Calculated properties

HSE06 + SOC predicts that valence-band holes in In2Se3 (space group Cc, #9) has a peak τ-scaled power factor σS²/τ at 300 K of 6.1 ×10¹⁰ W/(m K² s), a peak τ-scaled power factor σS²/τ at 600 K of 17 ×10¹⁰ W/(m K² s) and a peak τ-scaled power factor σS²/τ at 900 K of 26 ×10¹⁰ W/(m K² s).